Calculated properties

- Cr3Zr on a SiO2 substrate: r2SCAN (remark: a learned potential made the glass) effective metal work function 3.75 eV, vacuum work function of the separated metal slab 3.38 eV, unrelaxed work of separation 2.32 J m⁻²
- Ag6CrCl12 (space group R-3): r2SCAN+rVV10 formation energy from the elements -0.81 eV/atom
- hexagonal HfB2(10-11) contact on tetragonal AgLaOS(001): r2SCAN+rVV10 with HSE06 band edges (remark: this method failed a lab check: a barrier's change between two metals on one substrate) Schottky barrier Φn 1.26 eV, Schottky barrier Φp 1.13 eV
- ZnAu2IrBa8 (space group P2/m, No. 10): r2SCAN zz component of the Zn electric-field-gradient tensor in its principal axis system -1.47 ×10²¹ V/m², abs(CQ) for Zn 4.35 MHz, highest-frequency Zn NQR line 1.21 MHz
- Nb6IrPt (space group Pm-3): r2SCAN formation energy from the elements -0.48 eV/atom
- BiRu2Mn (space group Fm-3m, No. 225), in the unit cell of MnRu2Sb: r2SCAN net magnetic moment μ 1.03 Bohr magnetons per atom
- AlLi5S4 (space group P21/m, No. 11), neutral Al-on-S antisite defect (site 2 of 3), 40-atom cell, μi = μi(pure element): PBEsol E_form 5.97 eV
- LaPdGe2 (space group Cmcm), (010) surface, ending in half a plane of La over Ge: r2SCAN work function 2.58 eV